Calculated properties

At the r2SCAN+rVV10 level, Cu (111) (Fm-3m) covered by YAg (111) (Pm-3m) shows an ideal work of separation (W_sep) of 2.65 J/m2, a shortest interfacial contact distance of 2.57 Å and a Φ(YAg) − Φ(Cu) of -1.49 eV. At the r2SCAN meta-GGA level, Ga2Ni4Zn3 in C2/m, no. 12 shows a mean atoms-in-molecules (AIM) charge on Ni of -0.29 e, a mean atoms-in-molecules (AIM) charge on Zn of 0.21 e and a mean atoms-in-molecules (AIM) charge on Ga of 0.27 e. According to DFT (PBEsol), Co5Fe5Mo2Y in P-1, no. 2 has a mean spin polarisation of the phonon-limited current of 53 %, a max. current spin polarization P_max over all directions (e–ph scattering only) of 63 %, a magnitude of the mean phonon-limited current spin polarization of 53 % and a phonon-limited electrical resistivity at room temperature in the lowest-resistivity direction of 65.04 uOhm cm. At the r2SCAN + SOC level, electrons as charge carriers in Au3CsS2 in P-3m1, no. 164 shows a max. power factor/τ (T = 300 K) of 17 ×10¹⁰ W/(m K² s), a max. power factor/τ (T = 600 K) of 50 ×10¹⁰ W/(m K² s) and a max. power factor/τ (T = 900 K) of 78 ×10¹⁰ W/(m K² s). According to r2SCAN meta-GGA, CoGaNiTa in F-43m, no. 216 has an ε2^inter(0.5 eV) of 42, an ε2^inter(0.75 eV) of 45, an ε2^inter(1 eV) of 65, an ε2^inter(1.25 eV) of 26, an ε2^inter(1.5 eV) of 17 and an ε2^inter(2 eV) of 15. At the r2SCAN meta-GGA level, ordered Cd0.25Hg0.5Zn0.25Te in P3m1, no. 156 shows a lowest zone-center optical phonon frequency (negative if imaginary) of 17.27 cm-1. At the r2SCAN meta-GGA level, MgNOY in Pmc21, no. 26 (remark: doubtful) shows a hole effective mass mh* harmonically averaged over directions of 0.570 m_0. According to r2SCAN+D3(BJ), SiTe2 in I4/mcm, no. 140 (remark: doubtful: the gap is so narrow that the bands may be inverted) has a hole effective mass mh* harmonically averaged over directions of 1.030 m_0. According to r2SCAN meta-GGA, chopinite Mg3(PO4)2 in P21/c (at 300 K) has a cutoff frequency for 50% of the phonon heat transport in 100 nm grains of 105 cm-1 and a cutoff frequency for 90% of the phonon heat transport in 100 nm grains of 228 cm-1. At the r2SCAN+D3(BJ) level, Al2MgS4 in R-3m, no. 166 shows a heat of formation of -1.44 eV/atom. According to r2SCAN with HSE06 band edges, a Pm-for-Na substitution in KLaNaNbO5 in P4/nmm, no. 129 has a ZPL (h⁺ capture at q = +1) of 4.15 eV, an average vibrational quantum for hole capture by a center of charge +1 of 59 meV and a PL band maximum ħω_max for radiative capture of a VBM hole in charge state +1 of 3.16 eV. According to r2SCAN meta-GGA, C3Ca3N3Rh in P63/m, no. 176 has a mean atoms-in-molecules (AIM) charge on Ca of 1.53 e, a mean atoms-in-molecules (AIM) charge on Rh of -0.33 e, a mean atoms-in-molecules (AIM) charge on C of 0.23 e and a mean atoms-in-molecules (AIM) charge on N of -1.66 e. According to r2SCAN meta-GGA, Cs2CuH4Li in Fddd, no. 70 has a heat of formation of -0.30 eV/atom. According to r2SCAN meta-GGA, AsGa3La2Pt4 in P-4m2, no. 115 has a D_calc of 11.4 g/cc. According to r2SCAN meta-GGA, the Mössbauer signal from 121Sb nuclei in NaO6SbTi2 in P4mm, no. 99 has an isomeric shift of Sb referred to InSb of -6.10 mm/s, an eQV_zz(Sb) of 9.69 mm/s, a principal component of the electric field gradient at the antimony site of -22.1 ×10²¹ V/m² and a Sb quadrupolar asymmetry parameter ηQ of 0.00. At the DFT (PBEsol) level, AuCu2 in Cmcm, no. 63 shows a ρ(300 K) of 3.2 uOhm cm. According to r2SCAN meta-GGA, Fe4Co in I4/mmm has a largest local moment of 2.90 Bohr magnetons, a magnetisation μ0M of 2.51 T, an abs(P(EF)) of 39 % and a min(E_non-FM) − EFM of 151 meV per magnetic atom. According to r2SCAN meta-GGA, Ca2ScRh5Ge2 in P4/mbm has a principal component of the electric field gradient at the calcium site of 2.13 ×10²¹ V/m², a Ca quadrupolar asymmetry parameter ηQ of 0.62, a magnitude of e²qQ/h at the Ca site of 2.10 MHz, a highest ν_NQR(Ca) of 0.432 MHz, a principal component of the electric field gradient at the scandium site of -0.26 ×10²¹ V/m² and a Sc quadrupolar asymmetry parameter ηQ of 0.00. At the r2SCAN meta-GGA level, AlBaO6Os in P312, no. 149 shows a principal component of the electric field gradient at the barium site of -4.30 ×10²¹ V/m², a Ba quadrupolar asymmetry parameter ηQ of 0.03, a magnitude of e²qQ/h at the Ba site of 24.6 MHz, a highest ν_NQR(Ba) of 12.3 MHz and a principal component of the electric field gradient at the aluminum site of -0.27 ×10²¹ V/m². According to r2SCAN+U, BaFe2Nb2(PO4)6 in R3 has a me* along c of 22 m_0. According to r2SCAN+rVV10, the Mg (10-10)/1L-MoSSe (S side down) junction has an unrelaxed work of adhesion of 0.714 J/m2, a height of the monolayer above the substrate surface of 2.42 Å, a work function Φ of the contact of 3.74 eV and a sheet-induced vacuum level shift of 0.283 eV. According to r2SCAN+rVV10 shifted to the HSE06 gap, Cu2K2Te4Zr in C222, no. 21 has a calculated onset energy in excess of the band gap Eg of 0.53 eV, an E_onset (direct absorption, α = 10/μm) of 2.46 eV, a direct absorption coefficient at 589 nm of 0.67 per μm and a photovoltaic efficiency limit of a 0.5 μm film from direct optical transitions of 16.3 %. According to RPBE, the (001) surface of beta-CdP2 in P43212 has a carbon adsorption energy calculated with the RPBE functional of 4.13 eV. At the r2SCAN+U level, Cl5KNp in C2/c, no. 15 shows a maximum spin moment within an atomic sphere of 2.85 Bohr magnetons, a mean spin-splitting energy over the uppermost 1 eV of the occupied bands of 0.018 eV and an avg. spin splitting (CBM to CBM + 1 eV) of 0.007 eV.